Computed values

Crystal; Space group; System; Method; Result
OZnZr6; P-1; -; r2SCAN; mean interband ε″ (800–2500 nm) 40
YPdSi; Pmmn; -; r2SCAN; formation enthalpy -1.1 eV per atom
As4Ca4Hf; P-43n; -; r2SCAN; "mass density 4.30 g cm⁻³; energy relative to the most stable decomposition products 72 meV atom⁻¹; cohesive energy (E_coh) 4.20 eV per atom"
B4N3Sb; Amm2; on the lattice of B4N3As; WC; electronic density of states near the Fermi level (within about 0.2 eV) 0.090 states/eV per atom